Simulation summary

Compound	Space group	Case	Theory	Result
Ba2As7I	P213	(210) facet	r2SCAN	specific surface energy 0.29 J m⁻²
zircon-type ThGeO4	-	hole transport	HSE06 with spin–orbit coupling	peak relaxation-time-normalized power factor at room temperature 47 ×10¹⁰ W/(m K² s); peak relaxation-time-normalized power factor at 600 K 77 ×10¹⁰ W/(m K² s); peak relaxation-time-normalized power factor at 900 K 86 ×10¹⁰ W/(m K² s)
NbNS	Immm	-	HSE06	enthalpy of formation -0.74 eV atom⁻¹
CaLaFe2C2	Imma	-	HSE06	calculated energy gap 0.00 eV
ν-DyBO3	-	-	r2SCAN	Bader partial charge averaged over Dy sites 2.27 e; Bader partial charge averaged over B sites 2.41 e; Bader partial charge averaged over O sites -1.56 e
CoCuGa2	P4/mmm	-	r2SCAN	bulk elastic modulus 149 GPa
SrNi4CuSi3	Cmcm	double counting: fixed, bands: r2scan, kelvin: 600	r²SCAN+DMFT at 600 K with a fixed double counting	share of the density of states projected onto magnetic ions at the poorer gap edge in dynamical mean-field theory (0 if there is no gap or a wide band sets it) 0.00 %
YHfZn2	P4/mmm	-	r2SCAN	density of states at the Fermi level with spin-orbit coupling 0.66 per eV per atom; cohesion energy calculated with SO coupling 3.54 eV atom⁻¹
MgBeO2	Pna21	for T = 300 K	r2SCAN	force from third-order IFCs as % of that from second-order IFCs at classical thermal displacements 14; 4ph percentage of the scattering rate of heat-carrying modes 5; Wigner coherence term as a percentage of total κL 2
Sc5SeS5	C2/m	-	r2SCAN	Bader partial charge averaged over Sc sites 1.72 e; Bader partial charge averaged over Se sites -1.49 e; Bader partial charge averaged over S sites -1.42 e
Y3ZnCu2	P4/mmm	-	r2SCAN	enthalpy of formation -0.29 eV atom⁻¹
Ca3Ag3AsP2	P-6	-	PET-MAD-S 1.6 (machine-learned potential)	enthalpy of formation -0.88 eV atom⁻¹
Cd3HgSTe3	P3m1	-	Stillinger-Weber (force field)	second-order elastic constant C44 19.20 GPa; ν (Hill average) 0.302; vL (polycrystal) 3.450 km/s; vt (polycrystal) 1.839 km/s; Debye temperature derived from elastic moduli 193.8 K
MgTe2O5	Pbcn	for T = 600 K	r2SCAN	frequency at which the normalised accumulated lattice thermal conductivity for 100 nm crystallites reaches 50% 50 1/cm; frequency at which the normalised accumulated lattice thermal conductivity for 100 nm crystallites reaches 90% 265 1/cm
PdSnSe3	C2/m	for T = 300 K	r²SCAN+rVV10	ω at 50% κph accumulation 51 1/cm; ω at 90% κph accumulation 99 1/cm
SrCoF6	R-3	-	r2SCAN	bulk elastic modulus 53 GPa
MnCu6Zn	C2/m	-	r2SCAN	principal EFG component Vzz at the Mn site -0.64 ×10²¹ V/m²; ηQ(Mn) 0.73; magnitude of the Mn quadrupole coupling constant 5.12 MHz; highest ν_NQR(Mn) 1.42 MHz; principal EFG component Vzz at the Zn site 0.72 ×10²¹ V/m²; ηQ(Zn) 0.12
PdPtAl4	P4/mmm	-	LDA	energy of mixing ΔE_mix (reference states: PdAl2 and PtAl2, both in space group Fm-3m) 1.660 meV/atom
RhPd2Bi	P4/mmm	-	r2SCAN	principal EFG component Vzz at the Bi site 16.1 ×10²¹ V/m²; ηQ(Bi) 0.00; magnitude of the Bi quadrupole coupling constant 165 MHz; highest ν_NQR(Bi) 27.4 MHz
Zr7O11N2	P1	-	r2SCAN	hole effective mass along [001] 3.7 m₀; hole mass 17° off the a-axis 14 m₀
Ba3Pd2Ge4	C2/m	-	r2SCAN	average QTAIM atomic volume of Ba 28.0 Å³; average QTAIM atomic volume of Pd 26.9 Å³; average QTAIM atomic volume of Ge 26.7 Å³
Ag3Cu4O8	P-1	-	r2SCAN	crystal density 6.38 g cm⁻³; energy relative to the most stable decomposition products 47 meV/atom; atomisation energy per atom 3.59 eV atom⁻¹; density of states at the Fermi level 0.41 per eV per atom
Pd4GaSn	Pmn21	-	r2SCAN	transport spin polarization (negative if minority spins dominate) 0.00 %; ħω_p (minimum over directions) 3.27 eV; maximum directional plasma frequency ωp,max 4.59 eV; resistivity scaling figure of merit ρ0 × λ 22.7 10⁻¹⁶ Ω m²; resistivity × electron MFP, best axis 16.5 10⁻¹⁶ Ω m²; ρ × λ (worst-case axis) 29.0 10⁻¹⁶ Ω m²
SrTa2F11	Ibam	-	r2SCAN	enthalpy of formation -3.59 eV atom⁻¹